Calculated properties

Calculations on In6P3AsSb2 [P3m1] with LDA yield a cell volume (12 atoms) of 338.2 Å³.

With r2SCAN, we obtain for RuO2 [P42/mnm] a cell volume of 62.88 Å³ and a number of formula units Z of 2.

Calculations on ordered RbIn0.5Ga0.5H2 [C2/m, monoclinic] with r2SCAN yield a cell volume (32 atoms) of 701.4 Å³.

With PBEsol, we obtain for SnGe [R-3m, rhombohedral] a cell volume (hexagonal axes) of 342.4 Å³ and a number of formula units Z of 6.

Calculations on CsNaTlBr3 [P21/m, monoclinic] with r2SCAN+rVV10 yield a cell volume of 422.2 Å³, a number of atoms in the cell of 12 and a volume per atom of 35.18 Å³.

With r2SCAN, we obtain for L10 Ni2FeGa [I4/mmm] a cell volume (8 atoms) of 93.20 Å³ and a volume per atom of 11.65 Å³.

With PBE0, we obtain for HfB2O5 [P21/c] a cell volume (Z = 4) of 271.0 Å³.

Calculations on ZrSe2Cl2 [C2/m, monoclinic] with rev-vdW-DF2 yield a cell volume (Z = 4) of 495.8 Å³.